DFT results

Crystal & Symmetry & Method & Energy above the convex hull [meV per atom] & Calculated density [g cm⁻³] & Spin-orbit-corrected formation energy per atom [eV atom⁻¹] \\
\hline
Pb2V3O9 & P1 & r2SCAN+U & 2 & 6.18 & -2.128 \\